Calculated properties

tetragonal PtB (space group #139) by r2SCAN+D3(BJ)-ATM+SOC -> volume of the unit cell 108.5 Å³, number of formula units Z 4, volume per atom 13.57 Å³